DFT results

MgZrCo4 (F-43m) by AM05 => volume of the unit cell 306.3 Å³, number of atoms in the cell 24
MgCd3Po4 (P-43m) by BEEF-vdW => conventional cell volume (8 atoms) 323.6 Å³
Nb3Ru4Sn (R-3m) by PET-MAD-S 1.6 (machine-learned potential) => cell volume V (hexagonal axes) 383.9 Å³, number of atoms in the cell 24
Ti2Ta3AlC4 (P-6m2) by r²SCAN => unit cell volume (10 atoms) 120.0 Å³